DFT results

We ran PBEsol on Hf₂CS (R3̄m) (keeping the Hf₂CSe lattice) (remark: doubtful) and found that its ω_p ∥ c is 1.126 eV, its ρ_0λ averaged over transport directions is 20.21 10⁻¹⁶ Ω m² and its out-of-plane (c-axis) ρλ product is 141.7 10⁻¹⁶ Ω m².